DFT results

InSn$_{2}$ in C2/m was studied in DFT-r2SCAN, where its permittivity at 633 nm (ε1) equals -43 and its permittivity at 633 nm (ε2) equals 25.